Computed values

Q: What does r²SCAN+SOC give for TaMo6 [Fmmm]?
A: The density of states within about 0.2 eV of the Fermi level is 0.474 states/eV per atom.

Task: estimate the r²SCAN shifted to the HSE06 gap result for Cs3ThF7 [Cm].
Answer: refractive index at long wavelengths 1.46, electronic permittivity 2.14, refractive index at 589 nm 1.47, birefringence at long wavelengths 0.005, birefringence at 589 nm 0.005 and Abbe number 81
Experiment gives Cs3ThF7 (phase not stated) a refractive index of 1.464 (at 589 nm).

Task: estimate the r²SCAN+U result for the (10-1) surface of Ba2MnO3 [C2/c] (ending in BaMn over BaO2).
Answer: moment within spheres of topmost atoms (Mn) 3.74 μB

Q: What does r²SCAN give for SrCu2GeS4 [C2]?
A: The field gradient Vzz (Sr) is 2.82 ×10²¹ V/m², the field gradient's asymmetry (Sr) is 1, the quadrupole coupling size (Sr) is 20.8 MHz, the highest NQR line (Sr) is 3.17 MHz, the field gradient Vzz (Cu) is 8.61 ×10²¹ V/m² and the field gradient's asymmetry (Cu) is 0.64.